First-principles data

## 2H-WS$_{2}$ in #194, pair made of substitutional O on the S site and substitutional Cl on the S site
HSE06 results
defect magnetic moment μ in the q = +1 state: 0 Bohr magnetons
defect magnetic moment μ in the q = 0 state: 1 Bohr magnetons

## MoPt$_{6}$Ga in #123
r2SCAN results
principal component of the electric field gradient at the molybdenum site: -1.65 ×10²¹ V/m²
EFG asymmetry parameter η at the Mo site: 0.00
magnitude of C$_{Q}$(Mo): 0.879 MHz
highest Mo NQR frequency: 0.264 MHz
principal component of the electric field gradient at the gallium site: 0.21 ×10²¹ V/m²
EFG asymmetry parameter η at the Ga site: 0.00

## Cu$_{2}$Al$_{2}$Se$_{3}$S in #5, at 300 K
r2SCAN results
percentage ratio of third-order to harmonic forces under classical thermal sampling: 20
four-phonon scattering as a percentage of all scattering of heat-carrying phonons: 13
off-diagonal contribution to lattice thermal conductivity in percent: 2

## TiGeO$_{4}$ in #113
BLYP results
ΔH$_{f}$: -2.3 eV atom⁻¹

## ScTa$_{2}$Mn$_{9}$ in #166
r2SCAN results
ρ × λ (worst axis): 49.7 ×10⁻¹⁶ Ω m²

## Sr(BF$_{4}$)$_{2}$ in #12
r2SCAN results
stiffness coefficient c$_{11}$: 115 GPa
stiffness coefficient c$_{12}$: 35.5 GPa
stiffness coefficient c$_{13}$: 38.5 GPa
stiffness coefficient c$_{22}$: 106 GPa
stiffness coefficient c$_{23}$: 17.3 GPa
stiffness coefficient c$_{33}$: 65.4 GPa

## TiSiO$_{4}$ in #65, on the lattice of GeSiO4
GW (G0W0@HSE06) results
theoretical E$_{g}$ (direct): 3.426 eV

## LiVS2 in P31m
r2SCAN+rVV10 results
mass per unit volume: 3.26 g/cm^3
E$_{hull}$ (compound itself excluded from the hull): -27 meV atom⁻¹
atomisation energy per atom: 4.56 eV atom⁻¹

## CaBi$_{2}$B$_{4}$O$_{10}$ in #2
r2SCAN results
stiffness coefficient c$_{11}$: 152 GPa
stiffness coefficient c$_{12}$: 36.1 GPa
stiffness coefficient c$_{13}$: 47.6 GPa
stiffness coefficient c$_{22}$: 82.4 GPa
stiffness coefficient c$_{23}$: 39.0 GPa
stiffness coefficient c$_{33}$: 143 GPa

## La2Ag2Sn3 in Cmcm
r2SCAN results
density of states at the Fermi energy including spin-orbit interaction: 0.26 per eV per atom

## Ca3HgBi2 in P-3m1
r2SCAN results
mean atomic volume: 31 Å³ per atom

## RbN$_{3}$(100) (I4/mcm)/CuGaS$_{2}$(101) (I-42d) junction
r2SCAN+rVV10 results
W$_{sep}$: 0.496 J/m²
smallest cross-interface atomic separation: 2.04 Å
interface dipole potential: -1.83 eV